First-principles data

| Crystal | Space group | Theory | Result |
|---|---|---|---|
| MgTi2O4 (magnesium titanium oxide) | P1, #1 | r²SCAN+U | n(Ti 3d) per atom summed over filled states 2.2; VBM-referenced center of mass of the occupied Ti 3d partial DOS -4.05 eV; n(O 2p) per atom summed over filled states 5.1; VBM-referenced center of mass of the occupied O 2p partial DOS -5.72 eV |
| Na2InCrO4 (sodium indium chromium oxide) | P2/m, #10 | r²SCAN+U | n(In 5s) per atom summed over filled states 0.6; VBM-referenced center of mass of the occupied In 5s partial DOS -5.08 eV; n(In 5p) per atom summed over filled states 0.7; VBM-referenced center of mass of the occupied In 5p partial DOS -3.58 eV; n(Cr 3d) per atom summed over filled states 4.1; VBM-referenced center of mass of the occupied Cr 3d partial DOS -1.75 eV |